DFT results

VCu8 in I4/mmm; r2SCAN; DOS within ~0.2 eV of EF 0.467 states/eV per atom; spin polarisation near the Fermi level 23.74 %; largest local magnetic moment (spin contribution) 2.127 Bohr magnetons
LaPd3Si2 in C2/m; r2SCAN; average Bader volume of La 20.5 Å³; average Bader volume of Pd 18.6 Å³; average Bader volume of Si 14.9 Å³
RbCaMnBr5 in C2/c; HSE06; calculated E_gap 5.22 eV
C2H5N9O in P2_1/c; r2SCAN; r²SCAN energy gap without spin-orbit interaction 4.16 eV
AlPt2Ti in C2/m; r2SCAN; product of resistivity and electron mean free path along the least favourable axis 56.1 ×10⁻¹⁶ Ω m²
BNORa in R3c; r²SCAN+D4; shear modulus G 21 GPa; E-modulus 55 GPa
Fe4MnV in P2/c; r2SCAN; average net Bader charge per V atom 0.74 e; average net Bader charge per Mn atom 0.26 e; average net Bader charge per Fe atom -0.25 e
AsAuBa5 in P2_1/m; r²SCAN+rVV10 (remark: metallic, and in good metals electrons carry most of the heat); bulk/shear modulus ratio 1.96; speed of longitudinal sound waves 1.97 km s⁻¹; sound velocity vT (shear mode) 1.09 km s⁻¹; Debye sound velocity vD 1.21 km s⁻¹; TD 98 K; minimum lattice thermal conductivity 0.17 W/(m K)